Crystal  Symmetry  Theory  Principal component of the electric field gradient at the boron site [×10²¹ V/m²]  ηQ(B)  Magnitude of e²qQ/h at the B site [MHz]  Highest NQR transition frequency for B [MHz]
RhCuB  Fdd2  r2SCAN meta-GGA  -0.90  0.78  0.881  0.483